Calculated properties

crystal	space group	case	theory	result
tetragonal Bi2 In1 Mg1	P4/mmm	-	r²SCAN+rVV10	In 5s partial density of states at the Fermi level per eV per In atom 0.12; In 5p partial density of states at the Fermi level per eV per In atom 0.34; Bi 6s partial density of states at the Fermi level per eV per Bi atom 0.029; Bi 6p partial density of states at the Fermi level per eV per Bi atom 0.53
orthorhombic tin monosulfide (100) deposited on orthorhombic magnesium heptaboride (001)	-	-	r²SCAN+rVV10 with HSE06 band edges	valence band offset of the film with respect to the substrate 0.73 eV
cubic F6 Fe1 Rb3	Fm-3m	-	r²SCAN+U	antiferromagnetic ordering temperature 1.1 K; mean-field estimate of the ordering temperature 1.6 K; Curie-Weiss temperature θCW -1.6 K; magnon bandwidth 0.16 meV
trigonal O6 Pt2 Sr1	P-31m	300 K	r2SCAN	phonon frequency at 50% of cumulative κ_lat (grain size 100 nm) 70 cm⁻¹; phonon frequency at 90% of cumulative κ_lat (grain size 100 nm) 198 cm⁻¹
tetragonal Ba2 F6 Mn1	I4/mmm	-	HSE06	calculated band gap 5.14 eV
Zr2CN	P4/mmm	1 + 1 superlattice	r2SCAN	density of states within about 0.4 eV of the Fermi energy 0.242 states/eV per atom; VRH shear modulus G 185.5 GPa; isotropic Young's modulus in the Voigt–Reuss–Hill (VRH) scheme 445.7 GPa; Poisson's ratio (Voigt–Reuss–Hill average) 0.201; speed of sound (longitudinal, polycrystalline) 8.486 km s⁻¹; S-wave velocity of the polycrystalline material 5.191 km s⁻¹
Ag2SnCl6	R-3	-	r²SCAN+rVV10	valence-band hole effective mass within the ab plane 7.0 m₀; m*h,∥c 39 m₀
tetragonal Al1 In2 Zr1	I-4m2	-	r2SCAN	mean Bader atomic volume of zirconium 17.1 Å^3; mean Bader atomic volume of indium 23.8 Å^3; mean Bader atomic volume of aluminum 18.4 Å^3
monoclinic Pt1 S1 Te2 Y4	P2/m	-	r²SCAN+rVV10	electronic density of states at the Fermi level N(EF) 0.49 per eV per atom
monoclinic Al4 Ni1	C2/c	-	r2SCAN	Ni 3d partial density of states at the Fermi level per eV per Ni atom 0.32; Al 3p partial density of states at the Fermi level per eV per Al atom 0.20
rhombohedral Ga4 Pt2 Zn1	R-3m	-	r2SCAN	Ga 4p orbital occupancy per atom 2.1; DOS-weighted average of E − EF over occupied Ga 4p states -3.77 eV
tetragonal La1 Ni1 Pd1 Sn2	P4/nmm	-	r2SCAN	ρλ product along the least favorable axis 22.3 ×10⁻¹⁶ Ω m²
perovskite calcium hafnium sulfide	-	(010) facet, top layer CaS, then S, from the bulk band edges	r2SCAN	surface ionization potential 4.91 eV
cubic Hf1 Zn7	Fm-3m	-	HSE06	E_f -0.02 eV/atom
CdIrF6	R-3	-	r2SCAN	energy above the convex hull 0.0 meV/atom; cohesive energy (E_coh) 3.66 eV/atom; calculated density 6.22 g/cm³; formation enthalpy with spin-orbit coupling -2.006 eV/atom
Sc6Sb5Se	C2/m	-	r2SCAN	L* value 71; CIE a* 1; b* coordinate in CIELAB colour space 0.00; C* 1
tetragonal ordered CuGa0.5Al0.5S2	I-4	mobile holes (h⁺)	r²SCAN + SOC	S (600 K, doping 1e+18 cm⁻³) 704 μV K⁻¹; S (600 K, doping 1e+19 cm⁻³) 507 μV K⁻¹; S (600 K, doping 1e+20 cm⁻³) 317 μV K⁻¹; S (600 K, doping 1e+21 cm⁻³) 160 μV K⁻¹
cubic Al12 Y4 Zn1	Im-3m	-	r2SCAN	atomic volume 19.2 Å³ per atom
NpZrN2Te	P21/m	-	r2SCAN	valence-band separation Ev1 − Ev2 within the VBM spin channel 0.20 eV
MgSnP2	I-42d	temperature: 300, mass of: Mg, mass: 300.0	Boltzmann equation in r²SCAN, with Mg's mass set to 300	wave-like tunneling fraction of the lattice thermal conductivity at 300 K from the Boltzmann transport equation in r2SCAN with the mass of one element altered 0.81 %; four-phonon contribution to the total scattering rate of heat-carrying phonons at 300 K with one element's mass modified (BTE, r2SCAN) 8.6 %; phonon MFP at 50% κL accumulation at 300 K from the r2SCAN BTE with the atomic mass of one element modified 565.6 nm; r2SCAN phonon thermal conductivity in the a direction at 300 K from Boltzmann transport theory with one element's mass artificially altered 12.60 W m-1 K-1; phonon thermal conductivity along the b axis at T = 300 K from r²SCAN Boltzmann transport calculations with the mass of one atomic species modified 12.60 W m-1 K-1; c-axis lattice thermal conductivity at 300 K from the Boltzmann transport equation in r2SCAN with the atomic mass of one element altered 13.45 W m-1 K-1
monoclinic Mo4 O16 Rb4 Th1	C2/c	-	r2SCAN	effective electron mass in the b direction 7.1 m₀; me*[001] 17 m₀
trigonal In2 Ni2 Sc1	P-3m1	-	r2SCAN	elastic stiffness C11 173 GPa; elastic stiffness C12 72.4 GPa; elastic stiffness C13 62.3 GPa; elastic stiffness C33 237 GPa; elastic stiffness C44 50.7 GPa; elastic stiffness C14 8.4 GPa
ullmannite-type IrSbSe	-	-	DD-r²SCANH with spin-orbit coupling	calculated band gap 1.70 eV
tetragonal Al2 As1 B1 P2	I-4m2	uniaxially strained by +1% along [100]	r2SCAN	strain energy 0.887 meV/atom; uniaxial stress (tension positive) 1.584 GPa